{"formula": "A15 Cr3Ge", "case": "biaxial ε∥ = -1.5%, (111) plane", "xc": "hybrid DFT (HSE06)", "frequency of the lowest Γ-point optical mode (negative values denote imaginary frequencies) [cm-1]": 163.0}